DFT results

| crystal | symmetry | system | functional | remark | result |
|---|---|---|---|---|---|
| Ga5Bi3O12 | Ia-3d | Ga on the Bi site (Ga_Bi) | r²SCAN with HSE06 band edges | further charges may be stable | spectral width of the emission at T = 300 K (h⁺ capture, initial q = -2) 0.72 eV |
| MgGeAs2 | I-42d | interstitial Ge | r²SCAN with HSE06 band edges | further charges may be stable | full width at half maximum of the emission band at 300 K for electron capture at charge +2 0.31 eV |
| strontium yttrium oxide (SrY2O4) | Fd-3m | F incorporated on the O sublattice (F_O) | r²SCAN with HSE06 band edges | further charges may be stable | spectral width of the emission at T = 300 K (h⁺ capture, initial q = -1) 0.53 eV |
| defect chalcopyrite Al2HgSe4 | - | Li incorporated on the Hg sublattice (Li_Hg) | r²SCAN with HSE06 band edges | further charges may be stable | full width at half maximum of the emission band at 300 K for electron capture at charge 0 0.43 eV |
| Dy4Te3S4 | C2/m | S vacancy, site 4g at 0 0.28 0 | r²SCAN+rVV10 with HSE06 band edges | further charges may be stable | spectral width of the emission at T = 300 K (h⁺ capture, initial q = +1) 0.46 eV |
| beta-Ca2SiO4 | P21/c | F on O's site, site 4e at 0.28 0.51 0.06 | r²SCAN with HSE06 band edges | - | spectral width of the emission at T = 300 K (h⁺ capture, initial q = -1) 0.87 eV |
| lithium hexatitanate (Li2Ti6O13) | C2/m | interstitial O (O_i) | r²SCAN with HSE06 band edges | - | full width at half maximum of the emission band at 300 K for electron capture at charge +1 0.88 eV |
| epsilon-bismuth oxide | - | Mg incorporated on the Bi sublattice (Mg_Bi) | r²SCAN with HSE06 band edges | - | full width at half maximum of the emission band at 300 K for electron capture at charge 0 0.66 eV |
| WScN3 | P21/m | interstitial N (N_i) | r²SCAN with HSE06 band edges | further charges may be stable | full width at half maximum of the emission band at 300 K for electron capture at charge +3 0.60 eV |
| Mo2ZnO7 | P21 | Nb incorporated on the Mo sublattice (Nb_Mo), 2a site at (0.39, 0.62, 0.34) | r²SCAN with HSE06 band edges | further charges may be stable | full width at half maximum of the emission band at 300 K for electron capture at charge 0 0.72 eV |
| CuLa3SiS7 | P63 | vanadium incorporated on the Cu sublattice | r²SCAN with HSE06 band edges | further charges may be stable | full width at half maximum of the emission band at 300 K for electron capture at charge +2 0.31 eV |
| Au3NbTe4 | P-43m | I on Te's site | r²SCAN+rVV10 with HSE06 band edges | - | spectral width of the emission at T = 300 K (h⁺ capture, initial q = 0) 0.18 eV |